DFT results

[hybrid DFT (HSE06)] orthorhombic CaHfO3: calculated Eg (direct) = 6.17 eV, calculated Eg^SOC = 6.11 eV